KZn₄Sb₃O₁₂ [R3] / HSE06 / electronic permittivity 3.47 / lowest optical vibration at Γ 70 cm⁻¹ / highest vibration at Γ, with the longitudinal shift 737 cm⁻¹
CaPb3F8 [Pm-3m] / rSCAN (remark: doubtful) / hole mass (harmonic mean over directions) 2.461 m_e
MgZn7In8Al8O32 [Fmm2], (110) surface / r2SCAN / surface energy 1.39 J/m²
AgInSn₂ [R3m] / r2SCAN / permittivity at 633 nm (ε1) -19 / permittivity at 633 nm (ε2) 18
BaPt₄P₆ [C2/c] / r2SCAN / energy above hull 3 meV/atom / cohesive energy 5.01 eV/atom / density 9.39 g/cm³ / formation energy with spin-orbit coupling -0.893 eV/atom
YSe₂F [Cmcm] / r2SCAN+rVV10 / density 5.26 g/cm³ / energy above competing phases 285 meV/atom / cohesive energy 4.82 eV/atom
HgFe₂Cl₆ [P2₁/c] / r2SCAN+U+rVV10 / energy above hull 123 meV/atom / density 3.61 g/cm³ / formation energy with spin-orbit coupling -0.942 eV/atom
MoPt₁₂Al₃ [P4/mmm] / r2SCAN / electrons per atom (filled shells, Mo 4d) 5.0 / band centre from the Fermi level (filled shells, Mo 4d) -3.64 eV / electrons per atom (filled shells, Pt 5d) 8.9 / band centre from the Fermi level (filled shells, Pt 5d) -3.80 eV / electrons per atom (filled shells, Al 3p) 2.1 / band centre from the Fermi level (filled shells, Al 3p) -5.11 eV
Mn2CrO4 [C2/c] / r2SCAN+U / rms displacement at 298 K (O, a) 0.072 Å / rms displacement at 298 K (O, b) 0.074 Å / rms displacement at 298 K (O, c) 0.074 Å
SrLaPd₂ [Amm2] / r2SCAN / states at the Fermi level 0.61 per eV per atom
Ca₂Rh₃Sb [R3̄m] / BLYP / density of states within about 0.2 eV of the Fermi level 0.619 states/eV per atom
Y₂ScPtAu₂In₃ [Amm2] / r2SCAN / shear modulus 42.7 GPa / Young's modulus 112 GPa / Poisson ratio 0.32 / density 9.85 g/cm³ / hydrostatic bulk modulus 100 GPa / universal anisotropy index 1.7